DFT results

At the r²SCAN level, Mg2ZnN2 (I4/mmm) shows a n(Zn 3d) per atom summed over filled states of 9.9, a DOS-weighted average of E − E_VBM over occupied Zn 3d states of -7.44 eV, a n(N 2p) per atom summed over filled states of 4.9 and a DOS-weighted average of E − E_VBM over occupied N 2p states of -2.51 eV.
At the r²SCAN level, HfCuZn11 (C2/m) shows an average volume of hafnium atoms by Bader partitioning of 16.3 Å3, an average volume of copper atoms by Bader partitioning of 13.0 Å3 and an average volume of zinc atoms by Bader partitioning of 14.1 Å3.
At the r²SCAN level, Hf2Ru3Sb2 (R3m) (remark: signs depend on the cell's orientation) shows a piezoelectric coefficient e15 of 0.22 C/m2, a piezoelectric coefficient e22 of 0.27 C/m2, a piezoelectric coefficient e31 of -0.15 C/m2 and a piezoelectric coefficient e33 of 0.02 C/m2.
At the r²SCAN level, LaPdAl3 (I4mm) (remark: metallic, and in good metals electrons carry most of the heat) shows a Pugh's ratio B/G of 1.93, a longitudinal speed of sound of 5.37 km s⁻¹, a S-wave velocity VS of 2.97 km s⁻¹, an average speed of sound of 3.31 km s⁻¹, a Debye temperature (ΘD) of 360 K and a glass limit of κ_lat of 0.84 W m-1 K-1.
According to r²SCAN, the SrCaTl (201) surface (Pnma) has an E_surf of 0.6 J m-2.
At the r²SCAN level, La2Ir7Al12 (P-6) shows an average volume of lanthanum atoms by Bader partitioning of 20.9 Å3, an average volume of iridium atoms by Bader partitioning of 32.5 Å3 and an average volume of aluminum atoms by Bader partitioning of 6.5 Å3.
According to r²SCAN+rVV10, VPS4 (C2/m) has an AFM–PM transition temperature TN of 30 K, a T_ord (mean field) of 86 K, an asymptotic Curie temperature of -104 K, a spin-wave bandwidth of 20 meV, a speed of the fastest magnons of 11 km s⁻¹ and a minimum spin-wave velocity of 3.3 km s⁻¹.
At the r²SCAN level, BaV6O11 (P6_3/mmc) shows a volume magnetization μ0M of 0.60 T and a spin polarisation at the Fermi level of 100 %.
At the TASK level, NaGaS2 (I-42d) shows a me* of 0.57 mₑ.
According to HSE06 with spin–orbit coupling, p-type conduction in ordered W0.75Mo0.25S2 (P-6m2) has a thermoelectric power (TEP) at 300 K with doping of 1e+18 per cubic centimetre of 434 μV K⁻¹, a thermoelectric power (TEP) at 300 K with doping of 1e+19 per cubic centimetre of 240 μV K⁻¹, a thermoelectric power (TEP) at 300 K with doping of 1e+20 per cubic centimetre of 81 μV K⁻¹ and a thermoelectric power (TEP) at 300 K with doping of 1e+21 per cubic centimetre of 38 μV K⁻¹.
At the r²SCAN level, SrAu2 (Imma) shows a mean onsite force constant of the strontium atoms of 58 N/m and a mean onsite force constant of the gold atoms of 71 N/m.
According to r²SCAN, Y2Ir2Cu (Immm) (-3% uniaxial strain along [010]) has a lowest zone-centre optic mode frequency (negative when imaginary) of 85.79 1/cm.
At the GGA-PBEsol level, RuCrSb2 (Pmc21) (spins up-down-up-down) shows a magnetization M of 0.0 Bohr magnetons per atom.
According to r²SCAN+U shifted to the HSE06 gap, Cs3SrNi2F9 (P-3m1) has a static refractive index n(0) of 1.57, an optical permittivity ε_opt of 2.47, a refractive index n (λ = 589 nm) of 1.58, a long-wavelength birefringence of 0.001, an optical anisotropy Δn (589 nm) of 0.001 and an Abbe value of 77.
According to r²SCAN, CaLaMgTaO6 (Pc) (remark: signs depend on the cell's orientation) has a r33 of -1.10 pm/V, a r62 of 0.96 pm/V, a r53 of 0.47 pm/V and a r21 of 0.18 pm/V.
According to r²SCAN, AuCm3O6 (P-1) has a hole effective mass at 3° from the normal to the ac plane of 2.1 mₑ, a mh* at 4° from [101] of 6.2 mₑ and a hole effective mass mh* at 21° from [100] of 36 mₑ.